DFT results

| Formula | Symmetry | Case | Method | Remark | Result |
|---|---|---|---|---|---|
| Sr2O(CN2) | R-3m | holes in the valence band | r2SCAN with spin–orbit coupling | - | highest power factor normalised by the relaxation time at 300 K 19 ×10¹⁰ W/(m K² s); highest power factor normalised by the relaxation time at 600 K 38 ×10¹⁰ W/(m K² s); highest power factor normalised by the relaxation time at 900 K 44 ×10¹⁰ W/(m K² s) |
| magnesium zinc selenide Mg3ZnSe4 | P-43m | holes in the valence band | HSE06 with spin–orbit coupling | - | highest power factor normalised by the relaxation time at 300 K 9.3 ×10¹⁰ W/(m K² s); highest power factor normalised by the relaxation time at 600 K 31 ×10¹⁰ W/(m K² s); highest power factor normalised by the relaxation time at 900 K 55 ×10¹⁰ W/(m K² s) |
| zinc tantalum oxide ZnTa2O6 | Imm2 | CB electrons | r2SCAN with spin–orbit coupling | - | highest power factor normalised by the relaxation time at 300 K 21 ×10¹⁰ W/(m K² s); highest power factor normalised by the relaxation time at 600 K 43 ×10¹⁰ W/(m K² s); highest power factor normalised by the relaxation time at 900 K 62 ×10¹⁰ W/(m K² s) |
| thallium palladium selenide Tl2PdSe2 | Pbam | CB electrons | r2SCAN with spin–orbit coupling | The undoped crystal's own electrons and holes change the coefficient by 10 μV/K or more up to 10²⁰ per cm³ at 300 K, up to 10²¹ at 600 K and up to 10²¹ at 900 K, and the second set's often at heavier doping and lower temperature too. Those values hang on the overlap, and on giving electrons and holes the same relaxation time. r2SCAN can close a real gap. HSE06 gives these bands a gap of 0.11 eV | maximum PF/τ at 600 K with a Seebeck coefficient of at least 100 μV/K in magnitude 49 ×10¹⁰ W/(m K² s); maximum PF/τ at 900 K with a Seebeck coefficient of at least 100 μV/K in magnitude 58 ×10¹⁰ W/(m K² s) |
| Cu3TaSe3S | R3m | holes in the valence band | HSE06 with spin–orbit coupling | - | maximum PF/τ at 300 K with a Seebeck coefficient of at least 100 μV/K in magnitude 11 ×10¹⁰ W/(m K² s) |
| SrCu2SiSe4 | I222 | holes in the valence band | HSE06 with spin–orbit coupling | - | highest power factor normalised by the relaxation time at 300 K 2.7 ×10¹⁰ W/(m K² s); highest power factor normalised by the relaxation time at 600 K 7.3 ×10¹⁰ W/(m K² s); highest power factor normalised by the relaxation time at 900 K 13 ×10¹⁰ W/(m K² s) |
| calcium indium phosphide CaIn2P2 | R-3m | holes in the valence band | r2SCAN with spin–orbit coupling | The undoped crystal's own electrons and holes change the coefficient by 10 μV/K or more up to 10¹⁸ per cm³ at 900 K, and the second set's often at heavier doping and lower temperature too. Those values hang on the gap, and on giving electrons and holes the same relaxation time. r2SCAN usually makes a gap too narrow. HSE06 gives these bands a gap of 1.12 eV | highest power factor normalised by the relaxation time at 300 K 3.9 ×10¹⁰ W/(m K² s); highest power factor normalised by the relaxation time at 600 K 9.7 ×10¹⁰ W/(m K² s); highest power factor normalised by the relaxation time at 900 K 17 ×10¹⁰ W/(m K² s) |
| cadmium zinc telluride CdZnTe2 | P3m1 | CB electrons | HSE06 with spin–orbit coupling | - | highest power factor normalised by the relaxation time at 300 K 1.3 ×10¹⁰ W/(m K² s); highest power factor normalised by the relaxation time at 600 K 3.6 ×10¹⁰ W/(m K² s); highest power factor normalised by the relaxation time at 900 K 6.7 ×10¹⁰ W/(m K² s) |
| YSiTe3 | P-31m | holes | r2SCAN with spin–orbit coupling | The undoped crystal's own electrons and holes change the coefficient by 10 μV/K or more up to 10¹⁸ per cm³ at 900 K, and the second set's often at heavier doping and lower temperature too. Those values hang on the gap, and on giving electrons and holes the same relaxation time. r2SCAN usually makes a gap too narrow. HSE06 gives these bands a gap of 1.21 eV | maximum PF/τ at 300 K with a Seebeck coefficient of at least 100 μV/K in magnitude 7.8 ×10¹⁰ W/(m K² s) |
| copper tantalum vanadium sulfide Cu6TaVS8 | P-4m2 | holes in the valence band | r2SCAN with spin–orbit coupling | The undoped crystal's own electrons and holes change the coefficient by 10 μV/K or more up to 10¹⁸ per cm³ at 900 K, and the second set's often at heavier doping and lower temperature too. Those values hang on the gap, and on giving electrons and holes the same relaxation time. r2SCAN usually makes a gap too narrow. HSE06 gives these bands a gap of 2.14 eV | highest power factor normalised by the relaxation time at 300 K 15 ×10¹⁰ W/(m K² s); highest power factor normalised by the relaxation time at 600 K 35 ×10¹⁰ W/(m K² s); highest power factor normalised by the relaxation time at 900 K 44 ×10¹⁰ W/(m K² s) |
| Ba3Ga2HfO8 | P-3m1 | holes | HSE06 with spin–orbit coupling | - | highest power factor normalised by the relaxation time at 300 K 9.4 ×10¹⁰ W/(m K² s); highest power factor normalised by the relaxation time at 600 K 10 ×10¹⁰ W/(m K² s); highest power factor normalised by the relaxation time at 900 K 11 ×10¹⁰ W/(m K² s) |
| thallium neodymium selenide TlNdSe2 | R-3m | holes in the valence band | hybrid DFT (HSE06) | - | highest power factor normalised by the relaxation time at 300 K 2.2 ×10¹⁰ W/(m K² s); highest power factor normalised by the relaxation time at 600 K 6.0 ×10¹⁰ W/(m K² s); highest power factor normalised by the relaxation time at 900 K 11 ×10¹⁰ W/(m K² s) |